First-principles data

Q: What does r2SCAN+D3(BJ) give for La3Ir intermetallic [Pnma, #62]?
A: The E_form is -0.5 eV atom⁻¹.

Task: estimate the r2SCAN result for scandium zirconium tantalum nitride (Sc3Zr3TaN8) [R-3m, #166].
Answer: E_form -1.9 eV atom⁻¹

Q: What does PBEsol give for TaWNb2Si4Sb4 [I4mm]?
A: The E_form is -0.4 eV atom⁻¹.

Task: estimate the r2SCAN result for barium cerium vanadium oxide (BaCeV2O8) [P-3m1, #164].
Answer: E_form -3.0 eV atom⁻¹

Q: What does PBEsol give for tantalum nickel hydride (TaNi4H4) [I4/m, #87]?
A: The E_form is -0.2 eV atom⁻¹.

Q: What does PBEsol give for strontium calcium selenide (SrCa3Se8) [P2, #3]?
A: The E_form is -1.3 eV atom⁻¹.

Q: What does r2SCAN give for gadolinium scandium sulfide (GdScS3) [Pnma, #62]?
A: The E_form is -2.3 eV atom⁻¹.

Q: What does r2SCAN give for Mn3Se2S2 [P-1, #2]?
A: The E_form is -0.9 eV atom⁻¹.

Task: estimate the r2SCAN result for 7M weberite Ca2Ta2O7.
Answer: E_form -3.3 eV atom⁻¹

Task: estimate the PET-OMat-S (machine-learned potential) result for Mg6Ga3Si2Ge [C2].
Answer: E_form -0.1 eV atom⁻¹

Q: What does r2SCAN+rVV10 give for magnesium ruthenium antimonide (MgRu3Sb3) [P6_1, #169]?
A: The E_form is -0.2 eV atom⁻¹.

Task: estimate the r2SCAN result for barium zinc silicide (Ba4Zn3Si) [Pmm2, #25].
Answer: E_form -0.3 eV atom⁻¹